Computed values

r²SCAN+rVV10 gives KAgO(101) with a Mg2Si(110) overlayer a W_sep of 1.33 J/m^2, a d_min (film–substrate) of 1.87 angstrom and an interface dipole (ID) of 2.47 eV.